DFT results

When the aluminum–vacancy complex (AlGa–VO) in monoclinic Ga₂O₃ is calculated with r2SCAN, the metastable E(1+/0) - E_VBM is 1.32 eV.